compound	symmetry	functional	remark	result
Ir2CuAl	#225	LDA	-	heat of formation -0.3 eV atom⁻¹
ordered Hf0.75Zr0.25O2	#121	WC	-	mixing energy relative to HfO2 and ZrO2 in the P42/nmc structure 0.185 meV per atom
Tl2NpCl4F2	#12	r2SCAN+rVV10	-	fluorine electric field gradient (V_zz) 4.33 ×10²¹ V/m²; η_Q(F) 0.25
amorphous Ta0.9La0.1O1.46N0.63/GaN interface	-	dielectric-dependent PBE0	a learned potential made the glass	calculated E_g (insulator) 3.974 eV